DFT results

1. hexagonal close-packed Tc, (101̄0) surface plane, Tc-terminated, with Tc beneath: DFT-r2SCAN work function 4.48 eV; vs experiment: Tc (P63/mmc): work function = 4.58 eV (polycrystal)